First-principles data

DFT (r2SCAN) gives Rb in Fddd, orthorhombic an electric field gradient V<sub>zz</sub> at Rb of -0.52 ×10²¹ V/m², a rubidium electric field gradient (EFG) asymmetry parameter of 1, an absolute value of eQV_zz/h at the rubidium nucleus of 1.67 MHz and a highest nuclear quadrupole resonance frequency of rubidium of 0.962 MHz.
DFT (r2SCAN) predicts that Au<sub>2</sub>CuNi in Cmmm, orthorhombic has an electric field gradient V<sub>zz</sub> at Ni of 0.54 ×10²¹ V/m², a nickel electric field gradient (EFG) asymmetry parameter of 0.60, an absolute value of eQV_zz/h at the nickel nucleus of 2.11 MHz, a highest nuclear quadrupole resonance frequency of nickel of 1.11 MHz, an electric field gradient V<sub>zz</sub> at Cu of 0.96 ×10²¹ V/m² and a copper electric field gradient (EFG) asymmetry parameter of 0.55.
DFT (r2SCAN) gives La<sub>2</sub>O<sub>6</sub>S in C2/c, monoclinic an electric field gradient V<sub>zz</sub> at La of 4.15 ×10²¹ V/m², a lanthanum electric field gradient (EFG) asymmetry parameter of 0.75, an absolute value of eQV_zz/h at the lanthanum nucleus of 20.7 MHz, a highest nuclear quadrupole resonance frequency of lanthanum of 4.16 MHz, an electric field gradient V<sub>zz</sub> at S of 0.79 ×10²¹ V/m² and a sulfur electric field gradient (EFG) asymmetry parameter of 0.30.
DFT (r2SCAN) predicts that NpCuSe<sub>2</sub> in P2<sub>1</sub>/c, monoclinic has an electric field gradient V<sub>zz</sub> at Cu of 1.58 ×10²¹ V/m², a copper electric field gradient (EFG) asymmetry parameter of 0.21, an absolute value of eQV_zz/h at the copper nucleus of 8.40 MHz and a highest nuclear quadrupole resonance frequency of copper of 4.23 MHz.
DFT (r2SCAN) gives LaSrC<sub>4</sub> in C2/m, monoclinic an electric field gradient V<sub>zz</sub> at Sr of -8.03 ×10²¹ V/m², a strontium electric field gradient (EFG) asymmetry parameter of 0.13, an absolute value of eQV_zz/h at the strontium nucleus of 59.3 MHz, a highest nuclear quadrupole resonance frequency of strontium of 9.86 MHz, an electric field gradient V<sub>zz</sub> at La of -13.5 ×10²¹ V/m² and a lanthanum electric field gradient (EFG) asymmetry parameter of 0.18.
r²SCAN+rVV10 gives C<sub>2</sub>H<sub>3</sub>KN<sub>4</sub>O<sub>4</sub> in P2<sub>1</sub>/c, monoclinic an electric field gradient V<sub>zz</sub> at K of 1.37 ×10²¹ V/m², a potassium electric field gradient (EFG) asymmetry parameter of 0.64, an absolute value of eQV_zz/h at the potassium nucleus of 2.00 MHz and a highest nuclear quadrupole resonance frequency of potassium of 1.07 MHz.
DFT (r2SCAN) predicts that RbPH<sub>2</sub> in C2/c, monoclinic has an electric field gradient V<sub>zz</sub> at Rb of 1.31 ×10²¹ V/m², a rubidium electric field gradient (EFG) asymmetry parameter of 0.83, an absolute value of eQV_zz/h at the rubidium nucleus of 4.23 MHz, a highest nuclear quadrupole resonance frequency of rubidium of 2.35 MHz, an electric field gradient V<sub>zz</sub> at P of -12.8 ×10²¹ V/m² and a phosphorus electric field gradient (EFG) asymmetry parameter of 0.78.
DFT (r2SCAN) predicts that Ga<sub>3</sub>In<sub>2</sub>Mg<sub>8</sub> in Cmmm, orthorhombic has an electric field gradient V<sub>zz</sub> at In of 2.37 ×10²¹ V/m², an indium electric field gradient (EFG) asymmetry parameter of 0.06, an absolute value of eQV_zz/h at the indium nucleus of 44.2 MHz and a highest nuclear quadrupole resonance frequency of indium of 7.36 MHz.
DFT (r2SCAN) predicts that InBeKF<sub>6</sub> in P2<sub>1</sub>/m, monoclinic has an electric field gradient V<sub>zz</sub> at K of 0.68 ×10²¹ V/m², a potassium electric field gradient (EFG) asymmetry parameter of 0.38, an absolute value of eQV_zz/h at the potassium nucleus of 0.995 MHz, a highest nuclear quadrupole resonance frequency of potassium of 0.509 MHz, an electric field gradient V<sub>zz</sub> at Be of -0.168 ×10²¹ V/m² and a beryllium electric field gradient (EFG) asymmetry parameter of 0.99.
r²SCAN+U predicts that InAu<sub>2</sub>CoO<sub>6</sub> in C2/c, monoclinic has an electric field gradient V<sub>zz</sub> at Co of 5.77 ×10²¹ V/m², a cobalt electric field gradient (EFG) asymmetry parameter of 0.20, an absolute value of eQV_zz/h at the cobalt nucleus of 58.6 MHz, a highest nuclear quadrupole resonance frequency of cobalt of 12.5 MHz, an electric field gradient V<sub>zz</sub> at In of 17.1 ×10²¹ V/m² and an indium electric field gradient (EFG) asymmetry parameter of 0.32.
r²SCAN+rVV10 predicts that ZnCsO in Immm, orthorhombic has an electric field gradient V<sub>zz</sub> at Cs of -9.97 ×10²¹ V/m², a cesium electric field gradient (EFG) asymmetry parameter of 0.11, an absolute value of eQV_zz/h at the cesium nucleus of 0.827 MHz, a highest nuclear quadrupole resonance frequency of cesium of 0.177 MHz, an electric field gradient V<sub>zz</sub> at Zn of 18.0 ×10²¹ V/m² and a zinc electric field gradient (EFG) asymmetry parameter of 0.35.
DFT (r2SCAN) predicts that YZr2Fe in Immm has an electric field gradient V<sub>zz</sub> at Fe of 0.91 ×10²¹ V/m² and an iron electric field gradient (EFG) asymmetry parameter of 0.86.
DFT (r2SCAN) predicts that Sn<sub>4</sub>Ir<sub>3</sub>NiMg<sub>2</sub> in P-4m2, tetragonal has an electric field gradient V<sub>zz</sub> at Mg of 1.63 ×10²¹ V/m², a magnesium electric field gradient (EFG) asymmetry parameter of 0.06, an absolute value of eQV_zz/h at the magnesium nucleus of 7.86 MHz, a highest nuclear quadrupole resonance frequency of magnesium of 2.36 MHz, an electric field gradient V<sub>zz</sub> at Ni of 0.71 ×10²¹ V/m² and a nickel electric field gradient (EFG) asymmetry parameter of 0.00.
DFT (r2SCAN) gives Al<sub>8</sub>Zr<sub>3</sub>Sc in P3m1, trigonal an electric field gradient V<sub>zz</sub> at Sc of -0.91 ×10²¹ V/m², a scandium electric field gradient (EFG) asymmetry parameter of 0.00, an absolute value of eQV_zz/h at the scandium nucleus of 4.84 MHz and a highest nuclear quadrupole resonance frequency of scandium of 1.04 MHz.
r²SCAN+rVV10 predicts that C<sub>7</sub>H<sub>8</sub>CuN<sub>4</sub>S<sub>2</sub> in P-1, triclinic has an electric field gradient V<sub>zz</sub> at Cu of -4.93 ×10²¹ V/m², a copper electric field gradient (EFG) asymmetry parameter of 0.94, an absolute value of eQV_zz/h at the copper nucleus of 26.2 MHz and a highest nuclear quadrupole resonance frequency of copper of 14.9 MHz.
DFT (r2SCAN) gives Ag<sub>5</sub>PS<sub>4</sub>Br<sub>2</sub> in Amm2, orthorhombic an electric field gradient V<sub>zz</sub> at P of -0.33 ×10²¹ V/m², a phosphorus electric field gradient (EFG) asymmetry parameter of 0.80, an electric field gradient V<sub>zz</sub> at Br of -15.5 ×10²¹ V/m², a bromine electric field gradient (EFG) asymmetry parameter of 0.38, an absolute value of eQV_zz/h at the bromine nucleus of 116 MHz and a highest nuclear quadrupole resonance frequency of bromine of 59.3 MHz.
DFT (r2SCAN) predicts that Ba4Al3Ge in Pmm2 has an electric field gradient V<sub>zz</sub> at Ge of -5.44 ×10²¹ V/m², a germanium electric field gradient (EFG) asymmetry parameter of 0.92, an absolute value of eQV_zz/h at the germanium nucleus of 25.8 MHz and a highest nuclear quadrupole resonance frequency of germanium of 3.99 MHz.
DFT (r2SCAN) gives FeAsS in Pmn21 an electric field gradient V<sub>zz</sub> at S of 7.26 ×10²¹ V/m², a sulfur electric field gradient (EFG) asymmetry parameter of 0.11, an absolute value of eQV_zz/h at the sulfur nucleus of 12.2 MHz and a highest nuclear quadrupole resonance frequency of sulfur of 6.10 MHz.
DFT (r2SCAN) predicts that HfTi6Mn2 in C2/m has an electric field gradient V<sub>zz</sub> at Hf of -13.6 ×10²¹ V/m², a hafnium electric field gradient (EFG) asymmetry parameter of 0.32, an absolute value of eQV_zz/h at the hafnium nucleus of 1110 MHz, a highest nuclear quadrupole resonance frequency of hafnium of 235 MHz, an electric field gradient V<sub>zz</sub> at Mn of 2.13 ×10²¹ V/m² and a manganese electric field gradient (EFG) asymmetry parameter of 0.28.
DFT (r2SCAN) gives SnInRh<sub>2</sub> in I4/mmm, tetragonal an electric field gradient V<sub>zz</sub> at Sn of -5.17 ×10²¹ V/m² and a tin electric field gradient (EFG) asymmetry parameter of 0.00.
DFT (r2SCAN) gives TaY<sub>3</sub>B<sub>7</sub> in Cmcm, orthorhombic an electric field gradient V<sub>zz</sub> at Ta of 11.6 ×10²¹ V/m², a tantalum electric field gradient (EFG) asymmetry parameter of 0.14, an absolute value of eQV_zz/h at the tantalum nucleus of 887 MHz and a highest nuclear quadrupole resonance frequency of tantalum of 190 MHz.
DFT (r2SCAN) predicts that Ir<sub>9</sub>Nb<sub>2</sub>Ti in P4/mmm, tetragonal has an electric field gradient V<sub>zz</sub> at Ti of 0.20 ×10²¹ V/m², a titanium electric field gradient (EFG) asymmetry parameter of 0.00, an absolute value of eQV_zz/h at the titanium nucleus of 1.21 MHz and a highest nuclear quadrupole resonance frequency of titanium of 0.259 MHz.
r²SCAN+U gives MgMnSe<sub>2</sub>O<sub>8</sub> in I-4m2, tetragonal an electric field gradient V<sub>zz</sub> at Mg of -0.01 ×10²¹ V/m², a magnesium electric field gradient (EFG) asymmetry parameter of 0.01, an absolute value of eQV_zz/h at the magnesium nucleus of 0.049 MHz, a highest nuclear quadrupole resonance frequency of magnesium of 0.015 MHz, an electric field gradient V<sub>zz</sub> at Mn of 0.34 ×10²¹ V/m² and a manganese electric field gradient (EFG) asymmetry parameter of 0.02.
DFT (r2SCAN) gives ZnPt<sub>2</sub>Mn in I4/mmm, tetragonal an electric field gradient V<sub>zz</sub> at Mn of -2.07 ×10²¹ V/m², a manganese electric field gradient (EFG) asymmetry parameter of 0.00, an absolute value of eQV_zz/h at the manganese nucleus of 16.5 MHz, a highest nuclear quadrupole resonance frequency of manganese of 4.95 MHz, an electric field gradient V<sub>zz</sub> at Zn of -1.40 ×10²¹ V/m² and a zinc electric field gradient (EFG) asymmetry parameter of 0.00.